First-principles data

DFT-r2SCAN gives calcium magnesium oxide (Pmmn, #59) a cell parameter a of 3.148 Å, a unit-cell edge length b of 4.599 Å, a c-axis lattice parameter of 6.398 Å, a density ρ of 3.456 g/cc, an average nearest-neighbor distance ⟨d_NN⟩ of 2.174 Å and a minimum first-shell distance around Ca of 2.301 Å. HSE06 with r2SCAN's spin-orbit shift gives a bilayer with CdBr2 on top of In2Se3-oct a calculated band gap E_g of In2Se3-oct of 1.50 eV and a calculated band gap E_g of CdBr2 of 4.38 eV. DFT-r2SCAN predicts that Ag2Au (I4/mmm, #139) (+2% equibiaxial strain in (001)) (remark: without LO-TO splitting) has a top zone-centre optical mode of 151 cm-1. DFT (LDA) predicts that Cu6GaSb (Pmm2, #25) (under 5 GPa pressure) has a DOS within ~0.2 eV of E_F of 0.262 states/eV per atom.